DFT results

monoclinic cerium europium erbium nitride (Ce3EuErN5) (space group C2/m, no. 12) by r2SCAN => unit cell volume 634.8 Å³, number of atoms in the cell 40, volume per atom 15.87 Å³
hexagonal Sc4InN2S (space group P-6m2, no. 187) by LAK => unit cell volume (Z = 1) 130.8 Å³
orthorhombic cesium titanium bromide (CsTiBr3) (space group Cmcm, no. 63) by r2SCAN => unit cell volume 656.0 Å³, number of atoms in the cell 20
fcc Cu by LDA => unit cell volume (4 atoms) 43.56 Å³, volume per atom 10.89 Å³
Zr5TaC4 (space group P3m1) by PW91 => unit cell volume (10 atoms) 154.4 Å³
tetragonal cesium rubidium chloride (CsRb2Cl3) (space group I4/mmm, no. 139) by r²SCAN+rVV10 => unit cell volume (12 atoms) 449.0 Å³
tetragonal intermetallic AlNiPt2 (space group P4/mmm, no. 123) by PET-OMat-S (machine-learned potential) => unit cell volume (Z = 1) 55.24 Å³
orthorhombic calcium indium nitride (Ca3In2N4) (space group Pnnm, no. 58) by r2SCAN => unit cell volume (Z = 2) 277.2 Å³, volume per atom 15.40 Å³
orthorhombic Mg(OH)2 (space group Pmn2_1, no. 31) by r²SCAN+rVV10 => unit cell volume (Z = 2) 75.70 Å³
YS2 (space group Pnma) by r2SCAN => unit cell volume (24 atoms) 486.0 Å³
orthorhombic cesium manganese telluride (Cs2MnTe2) (space group Ibam, no. 72) by r2SCAN => unit cell volume (20 atoms) 885.4 Å³
Rb2CdGeTe4 (space group I-42m) by BLYP+D3 => unit cell volume 587.5 Å³, number of formula units Z 2
hexagonal potassium nickel arsenide (K5NiAs2) (space group P6_3/mmc, no. 194) by PBE => unit cell volume 544.0 Å³, number of atoms in the cell 16, volume per atom 34.00 Å³
cubic intermetallic Pd2CuSn (space group Fm-3m, no. 225) by r2SCAN => unit cell volume (16 atoms) 247.1 Å³
orthorhombic CaY2ScAl3HfO12 (space group Ibca, no. 73) by r2SCAN => unit cell volume 1902 Å³, number of atoms in the cell 160, volume per atom 11.89 Å³
hexagonal Ti4GaGeN2 (space group P-6m2, no. 187) by r²SCAN+D3(BJ)-ATM => unit cell volume 101.5 Å³, number of formula units Z 1
LiBaAs (space group P63/mmc) by PBEsol => unit cell volume (Z = 2) 158.1 Å³
vacancy-ordered double perovskite Cs2SnI6 by PET-OMAD-S (machine-learned potential) => unit cell volume 1534 Å³, number of atoms in the cell 36, volume per atom 42.62 Å³
orthorhombic intermetallic TaAl2 (space group Cmcm, no. 63) by LAK => unit cell volume (12 atoms) 197.7 Å³
trigonal hafnium titanium oxide (Hf2TiO6) (space group P-3m1, no. 164) by rVV10 => unit cell volume 120.9 Å³, number of atoms in the cell 9
MnVFe10 (space group C2/m) by r2SCAN (remark: doubtful) => unit cell volume 288.4 Å³, number of formula units Z 2
TiLi (space group P4/nmm) by WC => unit cell volume (4 atoms) 71.39 Å³
orthorhombic In2AlSbAs2 (space group Imm2, no. 44) by PBEsol => unit cell volume (Z = 2) 340.4 Å³, volume per atom 28.37 Å³
rhombohedral ordered HgS0.25Se0.5Te0.25 (space group R3m, no. 160) by HSE06 => unit cell volume (hexagonal axes) 719.6 Å³, number of atoms in the cell 24
monoclinic manganese tin antimonide (Mn3SnSb) (space group C2/m, no. 12) by r2SCAN => unit cell volume (20 atoms) 383.6 Å³, volume per atom 19.18 Å³
orthorhombic rubidium chromium oxide (Rb2CrO3) (space group Cmce, no. 64) by r²SCAN+U => unit cell volume (48 atoms) 911.0 Å³, volume per atom 18.98 Å³
orthorhombic Na2SiO3 (space group Cmc2_1, no. 36) by LAK => unit cell volume 301.7 Å³, number of atoms in the cell 24
orthorhombic CH4N2O (space group Pnma, no. 62) by rVV10 => unit cell volume 259.6 Å³, number of formula units Z 4
tetragonal chromium iron zinc nitride (CrFe2ZnN) (space group P4/mmm, no. 123) by MACE-MPA-0 (machine-learned potential) => unit cell volume (Z = 1) 55.09 Å³
trigonal platinum sulfide (PtS2) (space group P-3m1, no. 164) by GFN1-xTB (tight binding) => unit cell volume 48.41 Å³, number of formula units Z 1, volume per atom 16.14 Å³
triclinic C4H5BrIN3 (space group P-1, no. 2) by HSE06+D3 => unit cell volume (28 atoms) 399.9 Å³
rhombohedral magnesium cadmium zinc oxide (MgCd2Zn2O5) (space group R3m, no. 160) by optPBE-vdW => unit cell volume (hexagonal axes) 424.1 Å³, number of formula units Z 3